## CePm3S8Tl4 (R-3m)
r2SCAN+rVV10 results
total magnetization excluding the 4f moments of promethium: 1 μB per formula unit
magnetization μ_0M (Pm-4f moments not included): 0.027 T